SrPd₉Sb₂ in I4₁/amd was studied in r²SCAN, where its energy of formation equals -0.47 eV/atom.
LuSAt in Pmmn was studied in r2SCAN+rVV10, where its energy of formation equals -1.87 eV/atom.
Within PET-MAD-S 1.6 (machine-learned potential), Na₂PdH₆ in Fm3̄m is found to have an energy of formation of -0.22 eV/atom.
Within r²SCAN, MgCuIn in I4mm is found to have an energy of formation of -0.01 eV/atom.